formula, symmetry, system, functional, remark, result, experiment
CoZr2S4, #8, -, DFT-r2SCAN, -, electron effective mass 0.63 electron masses, -
VCrAl, #107, -, r²SCAN+SOC, -, "orbital moments (spins along c, V) -0.017 μB; orbital moments (spins along a, V) -0.016 μB", -
double perovskite Sr2NiUO6, -, -, r²SCAN+U, -, electron density of states mass 40 m_e; effective density of conduction states at 300 K 6.3e+21 per cm³; distance to the next conduction band of its spin 0.04 eV; hole mass 1.6 m_e; hole density of states mass 2.3 m_e; effective density of valence states at 300 K 9e+19 per cm³, -
InAlO2, R-3m, at 300 K, DFT-r2SCAN, "These force constants put the top of the spectrum at 704 cm⁻¹, where frozen waves give 798, so the fit is doubtful", frequency below which heat is carried (50%) 106 cm-1; frequency below which heat is carried (90%) 357 cm-1, -
AcCuPuO6, #5, -, r²SCAN shifted to the HSE06 gap, -, calculated onset above band gap 0.00 eV; onset of direct absorption at 10 per μm 2.95 eV; direct absorption at 589 nm 0.00 per μm; efficiency of an ideal solar cell 0.5 μm thick by direct absorption 11.5 %, -
CuPtF6, #148, +2% strain applied along the [0001] axis, LDA+SOC, -, "density of states within about 0.2 eV of the Fermi level 0.682 states/eV per atom; largest spin moment on one atom 0.615 μB; largest orbital moment on one atom, in size 0.068 μB", -
Mg2Pd3Ag, #123, -, DFT-r2SCAN, "metallic, and in good metals electrons carry most of the heat", bulk over shear modulus 3.29; longitudinal sound speed 4.40 km/s; transverse sound speed 2.04 km/s; mean sound speed 2.30 km/s; Debye temperature 274 K; minimum lattice thermal conductivity 0.75 W/(m K), -
BeHgZnS3, #44, "(100) biaxial strain, ε = -0.75%", r²SCAN+D4, -, "energy relative to the unstrained cell 1.006 meV/atom; mean in-plane stress, positive in tension -1.113 GPa", -
Mg2CdTe3, #9, "Mg vacancy (V(Mg)), site 4a: 0 0.08 0", r²SCAN+rVV10 with HSE06 band edges, further charges may be stable, transition level above valence band (-1/-2) 1.34 eV; transition level below conduction band (-1/-2) 1.37 eV, -
YIn5N6, #157, -, DFT-r2SCAN, -, density 6.46 g/cm³; energy above competing phases 46 meV/atom; cohesive energy 4.10 eV/atom, -
Hf2RuAl3, #166, -, N12, -, formation energy -0.57 eV per atom, -
UO3, #221, -, DFT-HSE06, -, formation energy -3.23 eV per atom, "formation enthalpy = -290 kcal/mol, or -3.14 eV/atom (δ, 298 K, solution calorimetry)"
Eu2BrClF2, #99, at a temperature of 300 K, DFT-r2SCAN, -, lattice thermal conductivity within one 100 nm grain (a) 2.0 W/(m K); lattice thermal conductivity within one 100 nm grain (b) 2.0 W/(m K); lattice thermal conductivity within one 100 nm grain (c) 0.96 W/(m K), -
Nb8Au, #139, -, DFT-r2SCAN, -, interband ε2 (0.5 eV) 145; interband ε2 (0.75 eV) 85; interband ε2 (1 eV) 67; interband ε2 (1.25 eV) 50; interband ε2 (1.5 eV) 37; interband ε2 (2 eV) 24, -
Ag2ZnIn2S5, #8, -, DFT-r2SCAN, -, "rms displacement at 298 K (In, a) 0.118 Å; rms displacement at 298 K (In, b) 0.116 Å; rms displacement at 298 K (In, c) 0.125 Å; rms displacement at 298 K (S, a) 0.119 Å; rms displacement at 298 K (S, b) 0.129 Å; rms displacement at 298 K (S, c) 0.119 Å", -
Sr2ZnGe, #11, -, DFT-r2SCAN, -, quadrupole coupling size (Ge) 10.5 MHz; highest NQR line (Ge) 1.74 MHz, -
akimotoite (MgSiO3), R-3, "Mo substituting for Mg, 1 in 8", DFT-PBEsol, -, net spin moment of the cell 2 μB; largest spin moment on one atom 1.210 μB, -
MgZn3Se4, #215, -, DFT-r2SCAN, -, distance to the next valence band 0.00 eV, -
MnCu2(103) surface, #129, -, DFT-r2SCAN, -, work function 4.44 eV, -
Sr2RhIr3Sn4, #115, -, DFT-r2SCAN, -, field gradient Vzz (Sr) 2.20 ×10²¹ V/m²; field gradient's asymmetry (Sr) 0.32; quadrupole coupling size (Sr) 16.2 MHz; highest NQR line (Sr) 2.68 MHz; field gradient's asymmetry (Rh) 0.00, -
UAs2, #129, -, r²SCAN+D3, in its own antiferromagnetic order, magnetic moment 0.00 μB per atom, -
Fe3PtPdNi7, #69, "Fmmm-ordered, unlike-pair fraction 80%", PET-OMat-S (machine-learned potential), -, energy relative to the Pmm2 order -1.541 meV/atom, -
Nb4AlC2As, #187, -, DFT-r2SCAN, -, colour CIELAB (L*) 76; colour CIELAB (a*) 1; colour CIELAB (b*) -2; colour CIELAB (C*) 2, -
Rh3Pb2Sb, P6/mmm, -, DFT-r2SCAN, -, volume 20.5 Å³ per atom, -